Simulation summary

[r2SCAN+U] monoclinic Ag₂Ca₄O₇ [P2₁/c], temperature: 600, carriers: holes, doping: 19: ħω_po = 45 meV, input longitudinal modulus for the AMSET calculation = 154 GPa